Simulation summary

Task: estimate the MEAM (force field) result for dhcp Pd.
Answer: unit cell volume 58.87 Å³ and number of atoms in the cell 4